Cs2TeI6 [Fm-3m], electrons by HSE06 with spin–orbit coupling -> Seebeck coefficient at 600 K (doping 1e+18 per cm³) -545 μV/K, Seebeck coefficient at 600 K (doping 1e+19 per cm³) -348 μV/K, Seebeck coefficient at 600 K (doping 1e+20 per cm³) -165 μV/K, Seebeck coefficient at 600 K (doping 1e+21 per cm³) -37 μV/K